Simulation summary

r2SCAN+rVV10 predicts that cinnabar-type HgSe has a cell volume V of 156.7 Å³ and a number of atoms in the cell of 6.
PET-MAD-S 1.6 (machine-learned potential) predicts that W4C3Si5 (Cm) has a cell volume V of 289.1 Å³ and a number of atoms in the cell of 24.
PET-OMAD-S (machine-learned potential) gives AlW (P4/nmm, no. 129) a cell volume V of 60.71 Å³ and a number of atoms in the cell of 4.
r2SCAN+SOC gives Bi2Sn2Te5 (Cm, no. 8) a cell volume V of 637.0 Å³ and a number of atoms in the cell of 18.
r2SCAN meta-GGA gives SiSn (Imm2, no. 44) a cell volume V of 326.0 Å³ and a number of atoms in the cell of 12.
r2SCAN meta-GGA gives NbPd9In2 (P4/mmm) a cell volume V of 188.8 Å³ and a number of formula units Z of 1.
r2SCAN meta-GGA gives YbHfO3 (Pnma) a cell volume V of 254.0 Å³ and a number of formula units Z of 4.
PBE+SOC gives rock-salt CaS (Fm-3m, no. 225) a cell volume V (Z = 4) of 187.0 Å³.